According to DFT (r2SCAN), tetragonal Al₄O₁₂Sb₂Sr (I4/m) has a mean on site force constant (Sr) of 54 N/m, a mean on site force constant (Al) of 328 N/m, a mean on site force constant (Sb) of 665 N/m and a mean on site force constant (O) of 274 N/m.